DFT results

1. Pd$_{3}$Te (No. 82): r2SCAN energy above the convex hull 35 meV/atom, cohesive energy (E$_{coh}$) 3.88 eV/atom, DOS at E$_{F}$ 0.35 per eV per atom, γ$_{bare}$ 3.28 mJ/(mol K²), density 10.66 g/cm3, heat of formation with spin-orbit effects included -0.229 eV/atom
2. AuSi2As4 (I-42m): r2SCAN energy above the convex hull 122 meV/atom, cohesive energy (E$_{coh}$) 3.46 eV/atom, DOS at E$_{F}$ 0.42 per eV per atom, γ$_{bare}$ 6.86 mJ/(mol K²), density 6.03 g/cm3, heat of formation with spin-orbit effects included 0.001 eV/atom
3. Zr$_{3}$MnRu$_{4}$ (No. 123): r2SCAN energy above the convex hull 27 meV/atom, cohesive energy (E$_{coh}$) 6.23 eV/atom, DOS at E$_{F}$ 0.41 per eV per atom, γ$_{bare}$ 7.76 mJ/(mol K²), density 9.23 g/cm3
4. Ca3Al2Si2 (Immm): r2SCAN energy above the convex hull 6 meV/atom, cohesive energy (E$_{coh}$) 3.75 eV/atom, DOS at E$_{F}$ 0.24 per eV per atom, γ$_{bare}$ 4.06 mJ/(mol K²), density 2.23 g/cm3
5. Ba$_{7}$Bi$_{2}$AsO$_{2}$ (No. 139): r2SCAN+rVV10 energy above the convex hull 51 meV/atom, cohesive energy (E$_{coh}$) 4.18 eV/atom, DOS at E$_{F}$ 0.38 per eV per atom, γ$_{bare}$ 10.8 mJ/(mol K²), density 6.12 g/cm3, heat of formation with spin-orbit effects included -1.716 eV/atom
6. ScPd2Au8 (C2/m): r2SCAN energy above the convex hull 23 meV/atom, cohesive energy (E$_{coh}$) 3.91 eV/atom, DOS at E$_{F}$ 0.39 per eV per atom, γ$_{bare}$ 10.1 mJ/(mol K²), density 16.16 g/cm3, heat of formation with spin-orbit effects included -0.319 eV/atom
7. Sr$_{2}$Ir$_{3}$AuSb$_{4}$ (No. 115): r2SCAN energy above the convex hull 107 meV/atom, cohesive energy (E$_{coh}$) 4.42 eV/atom, DOS at E$_{F}$ 0.45 per eV per atom, γ$_{bare}$ 10.6 mJ/(mol K²), density 10.4 g/cm3, heat of formation with spin-orbit effects included -0.556 eV/atom
8. Rb$_{2}$ZnPd$_{3}$F$_{12}$ (No. 12): r2SCAN energy above the convex hull 51 meV/atom, cohesive energy (E$_{coh}$) 3.46 eV/atom, DOS at E$_{F}$ 0.06 per eV per atom, γ$_{bare}$ 2.3 mJ/(mol K²), density 4.34 g/cm3
9. CaCoIn$_{6}$ (No. 123): r2SCAN energy above the convex hull 76 meV/atom, cohesive energy (E$_{coh}$) 2.80 eV/atom, DOS at E$_{F}$ 0.46 per eV per atom, γ$_{bare}$ 8.64 mJ/(mol K²), density 6.74 g/cm3
10. SmAu2In (Fm-3m): r2SCAN (remark: 4f levels left out) energy above the convex hull 0.0 meV/atom, DOS at E$_{F}$ 0.37 per eV per atom, γ$_{bare}$ 3.48 mJ/(mol K²), density 12.62 g/cm3, heat of formation with spin-orbit effects included -0.778 eV/atom
11. La$_{2}$MgAg$_{4}$Sn$_{3}$ (No. 115): r2SCAN energy above the convex hull 51 meV/atom, cohesive energy (E$_{coh}$) 3.55 eV/atom, DOS at E$_{F}$ 0.37 per eV per atom, γ$_{bare}$ 8.7 mJ/(mol K²), density 7.47 g/cm3, heat of formation with spin-orbit effects included -0.468 eV/atom
12. Mg$_{3}$NbPt$_{12}$ (No. 123): r2SCAN energy above the convex hull 2 meV/atom, cohesive energy (E$_{coh}$) 5.66 eV/atom, DOS at E$_{F}$ 0.71 per eV per atom, γ$_{bare}$ 26.9 mJ/(mol K²), density 17.03 g/cm3, heat of formation with spin-orbit effects included -0.649 eV/atom
13. Sc$_{3}$AgC (No. 74): r2SCAN energy above the convex hull 0.0 meV/atom, cohesive energy (E$_{coh}$) 4.99 eV/atom, DOS at E$_{F}$ 0.96 per eV per atom, γ$_{bare}$ 11.35 mJ/(mol K²), density 4.64 g/cm3
14. Hf4IrCu (Cmmm): r2SCAN energy above the convex hull 28 meV/atom, cohesive energy (E$_{coh}$) 6.53 eV/atom, DOS at E$_{F}$ 0.44 per eV per atom, γ$_{bare}$ 6.24 mJ/(mol K²), density 14.45 g/cm3, heat of formation with spin-orbit effects included -0.458 eV/atom
15. RbPu$_{3}$I$_{8}$ (No. 166): r2SCAN+rVV10 energy above the convex hull 43 meV/atom, cohesive energy (E$_{coh}$) 3.41 eV/atom, DOS at E$_{F}$ 1.15 per eV per atom, γ$_{bare}$ 32.5 mJ/(mol K²), density 5.60 g/cm3, heat of formation with spin-orbit effects included -1.368 eV/atom
16. In$_{2}$As (No. 164): r2SCAN+rVV10 energy above the convex hull 68 meV/atom, cohesive energy (E$_{coh}$) 2.96 eV/atom, DOS at E$_{F}$ 0.30 per eV per atom, γ$_{bare}$ 2.10 mJ/(mol K²), density 6.77 g/cm3